First-principles data

| crystal | space group | functional | result |
|---|---|---|---|
| Pt2TeSe4 | Fd-3m | r2SCAN+rVV10 | unit cell volume (56 atoms) 1380 Å³ |
| ZnBe2WN4 | P-42m | r²SCAN | conventional cell volume 79.44 Å³; number of formula units Z 1 |
| Cd4SnTe5 | I4/mmm | HSE | volume of the unit cell (20 atoms) 574.0 Å³ |
| Ba3In4O9 | R32 | GGA-PBEsol | volume of the conventional unit cell (hexagonal axes, Z = 3) 735.1 Å³; volume per atom 15.31 Å³ |